First-principles data

Calculations on Mg2ZnTe3 [Cmc21] with PBEsol yield a cell volume of 756.9 Å³ and a number of atoms in the cell of 24.
Calculations on the niobium chromium molybdenum boride Nb4CrMoB4 [No. 83] with rev-vdW-DF2 yield a cell volume of 117.7 Å³ and a number of atoms in the cell of 10.